Simulation summary

TM predicts that Ti2NbTe4 (C2/m) (remark: another spin order may be lower) has a net magnetic moment of 0.88 μB/formula unit.
PBEsol predicts that VNbO$_{4}$ (vanadium niobium oxide) (Imm2) (remark: another spin order may be lower) has a net magnetic moment of 1.96 μB/formula unit.
r²SCAN+rVV10 predicts that Fe2GeSe4 (Pma2) has a net magnetic moment of 0.00 μB/formula unit.
r2SCAN predicts that SrPd$_{2}$Ag$_{3}$ intermetallic (P6/mmm) has a net magnetic moment of 0.00 μB/formula unit.
r2SCAN gives CeTi2O6 (C2/m) a net magnetic moment of 0.00 μB/formula unit.
r2SCAN predicts that Mn$_{2}$Pd$_{4}$AlSn intermetallic (R$\bar{3}$m) has a net magnetic moment of 8.86 μB/formula unit.
r²SCAN+rVV10 predicts that Ba$_{6}$Ag$_{2}$Ga intermetallic (Fmmm) has a net magnetic moment of 0.04 μB/formula unit.
PBE predicts that NiSi2 (Fm-3m) has a net magnetic moment of 0.00 μB/formula unit.
r2SCAN gives Hf$_{2}$N (hafnium nitride) (P4$_{2}$/mnm) a net magnetic moment of 0.00 μB/formula unit.
r2SCAN predicts that Ti$_{5}$NbNi$_{4}$ intermetallic (P4/m) has a net magnetic moment of 0.00 μB/formula unit.
r²SCAN+rVV10 predicts that monoclinic Gd$_{2}$MoO$_{6}$ (remark: the magnetic order is undecided) has a net magnetic moment of 0.00 μB/formula unit.
PBEsol+SOC predicts that FeAu$_{8}$ intermetallic (I4/mmm) (remark: other calculations of this phase find no net moment) has a net magnetic moment of 3.09 μB/formula unit.
LDA predicts that MnCrFe$_{8}$B$_{4}$Si$_{2}$ (I4/m) (remark: another spin order may be lower) has a net magnetic moment of 10.78 μB/formula unit.
r²SCAN+rVV10 gives La$_{7}$C$_{3}$I$_{10}$ (P$\bar{1}$) a net magnetic moment of 0.36 μB/formula unit.
r²SCAN+U+rVV10 gives SrNi$_{2}$Te$_{3}$O$_{8}$Cl$_{2}$ (P2$_{1}$/c) a net magnetic moment of 0.00 μB/formula unit.
r2SCAN predicts that CoAuCu intermetallic (P3m1) (remark: another spin order may be lower) has a net magnetic moment of 1.93 μB/formula unit.
r²SCAN+rVV10 predicts that Rb$_{4}$VSe$_{4}$ (rubidium vanadium selenide) (P4$_{2}$/nmc) has a net magnetic moment of 1.00 μB/formula unit.
PBEsol gives Fe$_{2}$KSe$_{2}$ (iron potassium selenide) (I4/mmm) (remark: other calculations of this phase find no net moment) a net magnetic moment of 5.78 μB/formula unit.
r2SCAN predicts that Mn2Ni3AuIn2 (P-4m2) has a net magnetic moment of 9.47 μB/formula unit.
PBEsol gives Hf$_{3}$TaRh intermetallic (I4mm) a net magnetic moment of 0.00 μB/formula unit.
HSE06 predicts that Sb$_{6}$O$_{8}$Te (R$\bar{3}$) has a net magnetic moment of 0.00 μB/formula unit.
r2SCAN predicts that CoCu$_{6}$Al intermetallic (P4/mmm) has a net magnetic moment of 0.00 μB/formula unit.
r2SCAN gives MnCoFePt$_{5}$Pd$_{2}$Ni$_{2}$ (Pm) (remark: another spin order may be lower) a net magnetic moment of 13.11 μB/formula unit.
r2SCAN gives Sc$_{2}$TeO$_{6}$ (P4$_{2}$/mnm) a net magnetic moment of 0.00 μB/formula unit.